Simulation summary

Within r2SCAN, Pt₂CaSi (#180) is found to have an E_f of -1.07 eV per atom. Within rVV10, ordered SbSeBr₀.₂₅Cl₀.₇₅ (#8) is found to have an E_f of -0.61 eV per atom. Within r2SCAN, Ga₃Mo (#12) is found to have an E_f of -0.14 eV per atom. CsCaTbCl6 (P312) was studied in r²SCAN+rVV10, where its E_f equals -2.67 eV per atom. Within r2SCAN, CsYZnO3 (Cmcm) is found to have an E_f of -2.46 eV per atom. Within r2SCAN, K2ZnO2 (Ibam) is found to have an E_f of -1.48 eV per atom. SnNi₉Fe₂ (#123) was studied in MACE-MPA-0 (machine-learned potential), where its E_f equals -0.11 eV per atom. Cd₂SnCaO₄ (#39) was studied in HSE06 (remark: doubtful: it includes the strain energy of another functional's geometry), where its E_f equals -1.51 eV per atom. TaY₅N₆ (#12) was studied in r2SCAN, where its E_f equals -1.83 eV per atom. Ga₂Co₂Y (#129) was studied in r2SCAN (remark: doubtful: it includes the strain energy of another functional's geometry), where its E_f equals -0.32 eV per atom. Na2C2 (Immm) was studied in r2SCAN, where its E_f equals 0.11 eV per atom. In the lab, Na2C2 (I41/acd) shows a formation enthalpy of 4.1 kcal/mol, or 0.0444 eV/atom. Within r2SCAN, ScNb2AlB4 (P63/mmc) is found to have an E_f of -0.81 eV per atom.